Computed values

compound & space group & system & functional & result \\
\hline
alpha-bismuth tetratitanate & - & Pb incorporated on the Bi sublattice & hybrid DFT (HSE06) & transition level (−1/+1) above E$_{v}$ 0.86 eV; transition level (−1/+1) below E$_{c}$ 2.74 eV \\
ScMoO$_{4}$ & Pbcn & - & r2SCAN+U & highest phonon frequency ω$_{max}$ 783 cm⁻¹; highest long-wavelength LO phonon frequency ω$_{LO}$ 771 cm⁻¹; average phonon wavenumber 372 cm⁻¹; Debye temperature θ$_{D}$ from the average phonon frequency 713 K; largest gap in the vibrational density of states (VDOS) 0 cm⁻¹; zero-point energy correction 69.2 meV/atom \\
MgF$_{2}$ (100) (P4$_{2}$/mnm)/PrOCl (001) (P4/nmm) & - & - & r2SCAN+rVV10 & ideal work of separation (W$_{sep}$) 0.30 J m-2; closest atomic contact across the interface 2.50 Å; interface dipole 0.23 eV \\
Ga4GeSb2Te & I-42m & at 600 K & r2SCAN+rVV10 & κ$_{ph}$ ∥ a 6.2 W/m·K; LTC along the b-axis 6.2 W/m·K; lattice thermal conductivity along the c axis 5.6 W/m·K \\